Calculated properties

We ran r²SCAN on Na2AcCmPo4 (P2/m) and found that its density ρ is 7.51 g/cm3, its energy relative to competing phases is 9 meV/atom and its cohesive energy (E_coh) is 3.59 eV per atom.